First-principles data

Formula  Space group  Functional  Result
orthorhombic Ca-Pd-Al compound Ca6Pd2Al  Immm  r2SCAN  mean Bader basin volume (Ca) 19.1 Å³; mean Bader basin volume (Pd) 46.5 Å³; mean Bader basin volume (Al) 54.2 Å³
orthorhombic Na2GaF5 (sodium gallium fluoride)  Cmcm  r2SCAN  mean Bader basin volume (Na) 8.7 Å³; mean Bader basin volume (Ga) 6.5 Å³; mean Bader basin volume (F) 16.5 Å³
rhombohedral Zr2S3 (zirconium sulfide)  R-3  r2SCAN  mean Bader basin volume (Zr) 13.3 Å³; mean Bader basin volume (S) 26.3 Å³
monoclinic SrIn2I8 (strontium indium iodide)  C2/m  r²SCAN+rVV10  mean Bader basin volume (Sr) 20.6 Å³; mean Bader basin volume (In) 21.6 Å³; mean Bader basin volume (I) 53.3 Å³